Formula, Symmetry, Theory, Result
O1 Zn1, Pm-3n, r2SCAN+SOC, split-off energy Δso 0.029 eV; SOC-induced valence-band spin splitting 0.00 meV; valence-band spin-splitting coefficient α 0.00 eV Å; conduction-band spin splitting 0.00 meV; k-linear conduction-band spin-splitting coefficient 0.00 eV Å
cubic perovskite KNbO3, -, r2SCAN+SOC, split-off energy Δso 0.019 eV; SOC-induced valence-band spin splitting 0.00 meV; valence-band spin-splitting coefficient α 0.00 eV Å; CB split-off energy 0.12 eV; conduction-band spin splitting 0.00 meV
La2 Na3 Sc1 Se6, C2/m, r2SCAN+SOC, split-off energy Δso 0.39 eV; SOC-induced valence-band spin splitting 0.00 meV; valence-band spin-splitting coefficient α 0.00 eV Å; conduction-band spin splitting 0.00 meV; k-linear conduction-band spin-splitting coefficient 0.00 eV Å
Ac3 Li1 O9 Ti2, P-3m1, r2SCAN+SOC, split-off energy Δso 0.21 eV; SOC-induced valence-band spin splitting 0.00 meV; valence-band spin-splitting coefficient α 0.00 eV Å; conduction-band spin splitting 0.00 meV; k-linear conduction-band spin-splitting coefficient 0.00 eV Å
Ag3 Se4 Tl1 Zr1, P-43m, r2SCAN+SOC, split-off energy Δso 0.051 eV; SOC-induced valence-band spin splitting 0.00 meV; conduction-band spin splitting 18 meV; k-linear conduction-band spin-splitting coefficient 0.31 eV Å
L21 Fe2TaAl, -, r2SCAN+SOC, split-off energy Δso 0.069 eV; SOC-induced valence-band spin splitting 0.00 meV; valence-band spin-splitting coefficient α 0.00 eV Å; conduction-band spin splitting 0.00 meV; k-linear conduction-band spin-splitting coefficient 0.00 eV Å
Cu3 Na1 S4 Ti1, P-43m, r2SCAN+SOC, split-off energy Δso 0.062 eV; SOC-induced valence-band spin splitting 0.00 meV; conduction-band spin splitting 0.00 meV
BaSnF6, R-3, r2SCAN+SOC, split-off energy Δso 0.059 eV; SOC-induced valence-band spin splitting 0.00 meV; valence-band spin-splitting coefficient α 0.00 eV Å; conduction-band spin splitting 0.00 meV; k-linear conduction-band spin-splitting coefficient 0.00 eV Å
Rb2 Se4 Sr1 Th1, P2/m, r2SCAN+SOC, split-off energy Δso 0.28 eV; SOC-induced valence-band spin splitting 0.00 meV; valence-band spin-splitting coefficient α 0.00 eV Å; conduction-band spin splitting 0.00 meV; k-linear conduction-band spin-splitting coefficient 0.00 eV Å
Ga2 S2 Se2 Zn1, P1, r2SCAN+SOC, split-off energy Δso 0.24 eV; SOC-induced valence-band spin splitting 0.00 meV; valence-band spin-splitting coefficient α 0.15 eV Å; conduction-band spin splitting 0.00 meV; k-linear conduction-band spin-splitting coefficient 0.13 eV Å
cubic perovskite CsCaBr3, -, r2SCAN+SOC, split-off energy Δso 0.26 eV; SOC-induced valence-band spin splitting 0.00 meV; valence-band spin-splitting coefficient α 0.00 eV Å; conduction-band spin splitting 0.00 meV; k-linear conduction-band spin-splitting coefficient 0.00 eV Å
Cl8 Sn3 Sr1, Pm-3m, r2SCAN+SOC, split-off energy Δso 0.002 eV; SOC-induced valence-band spin splitting 0.00 meV; valence-band spin-splitting coefficient α 0.00 eV Å; conduction-band spin splitting 0.00 meV; k-linear conduction-band spin-splitting coefficient 0.00 eV Å